DFT results

Compound & Space group & Case & Functional & Remark & Result \\
\hline
monoclinic Sc$_{2}$YLaSe$_{4}$ & P2/m, monoclinic & - & r2SCAN meta-GGA & - & lightness in the CIE L*a*b* color space 68; a* value 7; b* value 46; CIELAB chroma 47 \\
a-ZrAlO (atomic ratio Zr:Al:O = 18.2:18.2:63.6) & - & sulfur dopant on an oxygen site, ⟨…⟩ over sites & HSE06 hybrid DFT & this method failed its lab check; a learned potential made the glass; only 1 of 6 sites gave a value & effective on-site correlation energy U at charge 0 3.00 eV \\
tetragonal Nb$_{4}$TiTaGe$_{4}$ & P4/m, tetragonal & ε$_{biax}$ = +2.25% in the (110) plane & DFT-LDA & - & average DOS within approximately ±0.2 eV of the Fermi level 0.572 states/eV per atom \\
orthorhombic ReWO$_{6}$ & Amm2, orthorhombic & - & DFT-LDA & - & average DOS within approximately ±0.2 eV of the Fermi level 0.290 states/eV per atom \\
monoclinic ZnSiP & Cm, monoclinic & - & r2SCAN+rVV10 & - & phonon contribution to the Helmholtz free energy (T = 50 K) 47 meV per atom; phonon contribution to the Helmholtz free energy (T = 100 K) 44 meV per atom; phonon contribution to the Helmholtz free energy (T = 200 K) 29 meV per atom; phonon contribution to the Helmholtz free energy (T = 600 K) -108 meV per atom; phonon contribution to the Helmholtz free energy (T = 1000 K) -315 meV per atom \\
orthorhombic AlCuTi & Imma, orthorhombic & - & r2SCAN meta-GGA & metallic, and in good metals electrons carry most of the heat & Pugh's ratio B/G 1.45; longitudinal wave velocity 6.96 km s⁻¹; shear-wave speed c$_{s}$ 4.17 km s⁻¹; Debye-averaged speed of sound 4.62 km s⁻¹; Debye temperature (Θ$_{D}$) 564 K; theoretical minimum κ$_{L}$ 1.4 W/(m K) \\
pyrite platinum dinitride & - & +2.4% (001) biaxial strain, out-of-plane dimension fixed & r2SCAN meta-GGA & - & lowest zone-center optical phonon frequency (negative if imaginary) 167.1 1/cm; average ε$_{∞}$ 21.75; direction-averaged n(0) 4.664 \\
I-copper tungsten sulfide & - & copper interstitial & r2SCAN+rVV10 with HSE06 band edges & - & E$_{ZPL}$ (hole capture, initial charge 0) 1.75 eV; d$_{FC}$ (hole capture, initial charge state 0) 0.03 eV; vertical emission energy for radiative hole capture by the 0 state 1.72 eV; luminescence band width at room temperature for capture of a hole by the defect with charge 0 0.09 eV \\
monoclinic PtPd$_{2}$Y$_{3}$ & P2$_{1}$/m, monoclinic & - & r2SCAN meta-GGA & - & ρλ product along the least favorable axis 26.9 ×10⁻¹⁶ Ω m² \\
rhombohedral Al$_{2}$Sc$_{3}$N$_{5}$ & R-3m, rhombohedral & ε$_{biax}$ = +2% in the (0001) plane & GW (G0W0 from r2SCAN) & - & calculated direct gap E$_{g}$,dir 2.937 eV \\
CdPb3SSeTe2 & Cm, monoclinic & - & r2SCAN meta-GGA & - & formation enthalpy -0.56 eV per atom \\
tetragonal GaRh$_{5}$Y$_{2}$B$_{2}$ & P4/mbm, tetragonal & - & r2SCAN meta-GGA & - & plasma energy ħω_p 2.90 eV; Fermi-surface rms average of v$_{F}$ 3.95 ×10⁵ m/s; bulk resistivity × electron mean free path 25.1 ×10⁻¹⁶ Ω m²; minimum unscreened plasma frequency 2.45 eV; max. plasma freq. 3.64 eV; ρ$_{0λ}$ along the best axis 15.7 ×10⁻¹⁶ Ω m² \\